Within HISS, the strontium calcium fluoride SrCa2F6 [P-31m] (+1.6% biaxial strain in the (0001) plane, other dimensions held) is found to have a lowest optical phonon frequency at Γ (imaginary shown as negative) of 93.12 1/cm.